formula & space group & case & method & remark & mean Fermi velocity [10⁵ m/s] \\
\hline
CrB-type calcium monosilicide & - & - & LDA & doubtful & 3.433 \\
L12 scandium trialuminide & - & - & rev-vdW-DF2 & doubtful & 7.613 \\
ordered Zr$_{0.5}$Ti$_{0.5}$N & P$\bar{6}$m2, #187 & started as P3m1 & PBE & doubtful & 4.100 \\
hcp La & P63/mmc & -0.75% biaxial strain in the (10-10) plane & WC & doubtful & 2.959 \\
TaMo3 & P4/mmm & - & revPBE & - & 6.798 \\
ZnGa$_{2}$ & Fm$\bar{3}$m, #225 & - & r2SCAN & doubtful & 13.34 \\
InGaNAs & R3m, #160 & - & PBEsol & doubtful & 4.539 \\
platinum monobismuthide & P6$_{3}$/mmc, #194 & on the lattice of PtSn & r2SCAN & doubtful & 9.176 \\